Calculated properties

## orthorhombic MgCa3O4 [#65]
DFT (PBEsol) results
volume of the unit cell (Z = 2): 201.7 Å³
volume per atom: 12.60 Å³

## Cs2KFeF6 double perovskite
hybrid DFT (HSE06) results
unit-cell volume: 759.2 Å³
number of atoms in the cell: 40
volume per atom: 18.98 Å³

## monoclinic YGa3Al2N6 [#3]
DFT (r2SCAN) results
unit-cell volume (12 atoms): 144.7 Å³

## orthorhombic Lu5Co2In4 [#55]
DFT (PBE) results
volume of the conventional unit cell (Z = 2): 486.4 Å³